[r2SCAN+U] MoO₅P (Fdd2, No. 43): energy above the convex hull = 80 meV/atom, ρ = 3.88 g/cm^3; vs measured: MoO5P (P4/n): density 4.06 g/cm³ (single crystal, directly measured density)